Compound; Symmetry; Functional; Result
tungsten nickel silicide (WNi2Si2); I4/mmm; SevenNet-l3i5 (machine-learned potential); "unit cell volume (10 atoms) 126.1 Å³; volume per atom 12.61 Å³"
zinc beryllium telluride (ZnBeTe2); P-4m2; r2SCAN+rVV10; "unit cell volume 100.8 Å³; number of atoms in the cell 4"
Mg4S2SeTe; Cmmm; PET-OMAD-S (machine-learned potential); "volume of the unit cell 324.6 Å³; number of atoms in the cell 16; volume per atom 20.29 Å³"
zinc-blende MgSe; F-43m; DFT-PBEsol; "volume of the conventional unit cell 209.4 Å³; number of atoms in the cell 8; volume per atom 26.17 Å³"
MgSn2HgSe4; P2/m; DFT-r2SCAN; "volume of the conventional unit cell 198.1 Å³; number of formula units Z 1"
Al4GeC4; Pnnm; DFT-r2SCAN; "conventional cell volume 417.2 Å³; number of formula units Z 4; volume per atom 11.59 Å³"
Nb2Pt2S7Te; Pm; HSE06+D3(BJ); "unit cell volume 233.0 Å³; number of formula units Z 1"
α-B6O; -; PET-OMAD-S (machine-learned potential); unit cell volume (hexagonal axes, 42 atoms) 305.9 Å³
calcium silver selenide (CaAgSe2); P4/mmm; SevenNet-l3i5 (machine-learned potential); "unit-cell volume 95.43 Å³; number of formula units Z 1"
nickel gallium silicide (Ni7GaSi16); Fm-3m; DFT-r2SCAN; unit-cell volume (96 atoms) 1308 Å³
KCoMn2O6; P-31m; r2SCAN+U; "volume of the conventional unit cell (10 atoms) 133.8 Å³; volume per atom 13.38 Å³"
stannite CuZn2GaSe4; -; DFT-r2SCAN; "conventional cell volume 356.3 Å³; number of formula units Z 2; volume per atom 22.27 Å³"